Calculated properties

anatase-type SnO<sub>2</sub> (space group I4<sub>1</sub>/amd); DFT (PBEsol); relative energy E<sub>rel</sub> (reference: Pnma structure) -58.29 meV/atom